Computed values

Q: What does r2SCAN+rVV10 give for ZnBeTe₂ (space group Cm, monoclinic)?
A: The elastic modulus c44 is 38.2 GPa, the elastic modulus c55 is 33.5 GPa, the elastic modulus c66 is 25.7 GPa, the elastic modulus c15 is 3.1 GPa, the elastic modulus c25 is 7.4 GPa and the elastic modulus c35 is -11.0 GPa.